formula & space group & method & unit cell volume [Å³] & number of atoms in the cell \\
\hline
Sr2InAlO5 & Pnma & r²SCAN & 510.1 & 36 \\
Hf$_{2}$TiSiO$_{8}$ & Cmm2 & PET-OMat-S (machine-learned potential) & 263.0 & 24 \\